formula	space group	functional	remark	result
SrUPt2	Pmmn	r2SCAN	-	unit cell volume (Z = 2) 198.2 Å³
Fr2SnAs2S6	P-3m1	r2SCAN+rVV10	-	unit cell volume (Z = 1) 318.9 Å³; volume per atom 28.99 Å³
HfTi3P2	I4mm	PET-OMat-S (machine-learned potential)	-	unit cell volume 185.8 Å³; number of atoms in the cell 12; volume per atom 15.48 Å³
Ag2GeSe2Te	Cmc21	PET-OMat-S (machine-learned potential)	-	unit cell volume (24 atoms) 683.0 Å³
KHI2	I4/mcm	MACE-MPA-0 (machine-learned potential)	-	unit cell volume 571.5 Å³; number of formula units Z 4
ScIrAl	P-62m	PBEsol	-	unit cell volume 151.5 Å³; number of formula units Z 3; volume per atom 16.83 Å³
ThBeGe	I41md	PBEsol	-	unit cell volume (Z = 4) 229.1 Å³; volume per atom 19.09 Å³
Zn3CdS2SeTe	Cm	Stillinger-Weber (force field)	-	unit cell volume 766.2 Å³; number of atoms in the cell 32; volume per atom 23.94 Å³
TlCuSiTe3	P2221	r2SCAN+rVV10	-	unit cell volume 344.9 Å³; number of formula units Z 2; volume per atom 28.74 Å³
CsNa2P	Pmmn	SCAN+rVV10	-	unit cell volume 248.8 Å³; number of atoms in the cell 8
Mg2Cd4Se5S	P1	PBEsol	-	unit cell volume 321.9 Å³; number of formula units Z 1
Mn2Au3Sb3	P1	r2SCAN+rVV10	-	unit cell volume (Z = 9) 1585 Å³; volume per atom 22.01 Å³
NbSiAs	P4/nmm	r2SCAN	-	unit cell volume (Z = 2) 97.20 Å³
C6H20N2O9Pt	P-1	r2SCAN+rVV10	-	unit cell volume 620.2 Å³; number of formula units Z 2
CaCdF4	Pmmn	PET-MAD-S 1.6 (machine-learned potential)	-	unit cell volume (12 atoms) 158.6 Å³; volume per atom 13.22 Å³
La2MnAlO6	P4/mmm	PBEsol	doubtful	unit cell volume (Z = 1) 109.2 Å³
RbKAuSb	Pmmn	r2SCAN+rVV10	-	unit cell volume 555.4 Å³; number of formula units Z 4
rock-salt indium(II) selenide	-	revPBE+D3(BJ)	-	unit cell volume (Z = 4) 195.9 Å³; volume per atom 24.48 Å³
HfCoPtSi2	I-4m2	PBE	-	unit cell volume 146.8 Å³; number of formula units Z 2; volume per atom 14.68 Å³
γ-CuI	F-43m	PBEsol+D3(BJ)	-	unit cell volume 205.0 Å³; number of formula units Z 4
KScSnBr6	P-31c	r2SCAN+rVV10	-	unit cell volume 618.8 Å³; number of formula units Z 2
Fe10SiGe	C2/m	N12	-	unit cell volume 262.7 Å³; number of formula units Z 2
Fe2Co2AlB4	Immm	r2SCAN	-	unit cell volume (Z = 2) 152.8 Å³
yttrium orthotantalate	P21	SevenNet-l3i5 (machine-learned potential)	-	unit cell volume 147.2 Å³; number of atoms in the cell 12
Ga3AlP2Sb2	R3m	PET-OMAD-S (machine-learned potential)	-	unit cell volume (hexagonal axes) 582.0 Å³; number of atoms in the cell 24
Cd2SbPO6	Cmcm	PET-OMat-S (machine-learned potential)	-	unit cell volume (40 atoms) 605.5 Å³
jagüéite (Cu2Pd3Se4)	-	r2SCAN	-	unit cell volume 320.2 Å³; number of atoms in the cell 18
Ba3ScNp2O9	Cm	r2SCAN+U	-	unit cell volume (Z = 2) 480.3 Å³; volume per atom 16.01 Å³
CdZn(SeCN)4	P21	r2SCAN	-	unit cell volume 695.2 Å³; number of atoms in the cell 28
Si3Ge	P-4m2	r2SCAN	-	unit cell volume 83.30 Å³; number of formula units Z 1; volume per atom 20.82 Å³
BaCaTi2O5	P4/mmm	r2SCAN+U	-	unit cell volume (Z = 1) 115.7 Å³; volume per atom 12.86 Å³
lithium dimolybdate	Cmc21	r2SCAN+rVV10	-	unit cell volume 497.2 Å³; number of formula units Z 4